compound; symmetry; case; theory; remark; result; experimental value
SrCa2MoO6; P21/c; -; r2SCAN; -; "gap slope with pressure 10.7 meV/GPa; calculated gap slope with log volume -1.17 eV; calculated least direct gap slope with log volume -2.13 eV; hydrostatic bulk modulus 110 GPa"; -
Y2Cu5Ga5; Pmmm; -; r2SCAN; -; "electrons per atom (filled shells, Y 4d) 2.2; band centre from the Fermi level (filled shells, Y 4d) -2.35 eV; electrons per atom (filled shells, Cu 3d) 9.7; band centre from the Fermi level (filled shells, Cu 3d) -3.52 eV; electrons per atom (filled shells, Ga 4s) 1.1; band centre from the Fermi level (filled shells, Ga 4s) -7.20 eV"; -
Nb2Mn3Sn; R-3m; -; mBEEF; -; calculated band gap 0.00 eV; -
BaAgAlF6; P312; free holes; r2SCAN+SOC; The holes are so heavy that they may hop rather than move in bands, which the calculation assumes; "highest power factor over relaxation time (300 K) 2.6 ×10¹⁰ W/(m K² s); highest power factor over relaxation time (600 K) 2.0 ×10¹⁰ W/(m K² s); highest power factor over relaxation time (900 K) 1.6 ×10¹⁰ W/(m K² s)"; -
body-centered cubic tin; -; -; r2SCAN; elastically unstable; density 7.35 g/cm³; Sn (white tin (tetragonal), I41/amd): density = 7.31 g/cm³
Pd6PtAu2Cd9; Cmmm; -; r2SCAN; -; volume 17.3 Å³/atom; -
Pb2Si; P3m1; -; PBEsol; -; lowest optical phonon at the zone centre (negative if imaginary) 18.42 cm⁻¹; -
Ca5Ge3H; I4/mcm; -; r2SCAN; -; "resistivity times mean free path along worst axis 84.5 ×10⁻¹⁶ Ω m²; spin polarisation of current -70 %"; -
MnNi3Te3Se; R3m; -; r2SCAN; -; formation energy -0.18 eV/atom; -